Simulation summary

We ran r²SCAN on GaCu2Ba3 (space group Cmcm, no. 63) and found that its density is 5.13 g/cm³, its energy above competing phases is 74 meV/atom, its cohesive energy is 2.91 eV/atom and its states at Fermi level is 1.02 per eV per atom.
We ran r2SCAN+rVV10 on Y2TiO7 (space group P212121, no. 19) and found that its calculated least direct gap is 3.61 eV.
We ran r2SCAN with spin–orbit coupling on n-type carriers in TiPb9O11 (space group P4, no. 75) and found that its Seebeck coefficient at 900 K (doping 1e+18 per cm³) is -598 μV/K, its Seebeck coefficient at 900 K (doping 1e+19 per cm³) is -402 μV/K, its Seebeck coefficient at 900 K (doping 1e+20 per cm³) is -217 μV/K and its Seebeck coefficient at 900 K (doping 1e+21 per cm³) is -84 μV/K.
When C22H10Cl6 (space group P-1, no. 2) is calculated with r2SCAN+rVV10, the mean Bader charge (C) is 0.02 e, the mean Bader charge (H) is 0.05 e and the mean Bader charge (Cl) is -0.18 e.